Computed values

crystal; symmetry; functional; average second-order on-site IFC of Cu atoms [N/m]; average second-order on-site IFC of Al atoms [N/m]
CuAl; Pmma; DFT (r2SCAN); 87; 126